Simulation summary

r²SCAN predicts that In$_2$IrMg (Cmcm) has a calculated fundamental gap including spin–orbit effects of 0.00 eV. HSE gives YBiS (P4/nmm) a calculated fundamental gap including spin–orbit effects of 0.00 eV. r²SCAN predicts that Pd$_9$Y$_2$Te (P4/mmm) has a calculated fundamental gap including spin–orbit effects of 0.00 eV. HSE predicts that Sn$_5$Y$_{12}$S$_{28}$ (P1) has a calculated fundamental gap including spin–orbit effects of 2.47 eV.